According to HSEsol, rhombohedral Cl3PbTl in R3c, No. 161 has a unit cell volume (hexagonal axes) of 987.6 Å³ and a number of atoms in the cell of 30.